Calculated properties

cubic Ba₄Fe₃TiO₁₂ (space group Im-3, No. 204); r²SCAN+U; formation energy from the elements -2.5 eV atom⁻¹
monoclinic lithium beryllium phosphate (LiBePO₄) (space group Pc, No. 7); HSE06; formation energy from the elements -2.6 eV atom⁻¹
cubic Gd₆SnSb (space group Fm-3m, No. 225); r2SCAN; formation energy from the elements -0.6 eV atom⁻¹
orthorhombic ThSCl (space group Pmmn, No. 59); r2SCAN; formation energy from the elements -2.2 eV atom⁻¹
orthorhombic potassium tetrachloromanganate(II) (K₂MnCl₄) (space group Cmce, No. 64); r²SCAN+U+rVV10; formation energy from the elements -2.0 eV atom⁻¹
ThMgNi4 (space group F-43m); r2SCAN; formation energy from the elements -0.3 eV atom⁻¹
orthorhombic BaCd₂TlSb₃ (space group Imm2, No. 44); r²SCAN+rVV10; formation energy from the elements -0.5 eV atom⁻¹
ZnGeAsP (space group Cc); HSE06; formation energy from the elements -0.2 eV atom⁻¹
TiRu3Al2 (space group P-3m1); PET-OMAD-S (machine-learned potential); formation energy from the elements -0.7 eV atom⁻¹
orthorhombic Ni₂Al₂O₅ (space group Pmma, No. 51); r²SCAN+U; formation energy from the elements -2.4 eV atom⁻¹
rhombohedral MgGeO₂ (space group R-3m, No. 166); PBEsol; formation energy from the elements -1.7 eV atom⁻¹
tetragonal Rh₂ZnH₂ (space group I4/mmm, No. 139); r2SCAN; formation energy from the elements -0.2 eV atom⁻¹